First-principles data

[r2SCAN with HSE06 band edges] MgAl2SiN4 [I-42m, No. 121], substitutional Be on the Al site (remark: further charges may be stable): transition level above valence band (0/-1) = 1.22 eV, transition level below conduction band (0/-1) = 3.26 eV